tetragonal Zr₃YC₃N (space group P4/mmm, tetragonal) by r2SCAN -> M_tot 0.00 μB per formula unit
hexagonal FeNi (space group P-6m2, hexagonal) by vdW-DF-cx -> net moment per formula unit 3.15 μB
monoclinic CuBa₂Br₆ (space group P2₁/c, monoclinic) by r2SCAN+rVV10 -> magnetic moment 1.00 μB/formula unit
orthorhombic MgSi₂B₁₂ (space group Pbcm, orthorhombic) by r2SCAN -> net magnetic moment 0.00 μB/formula unit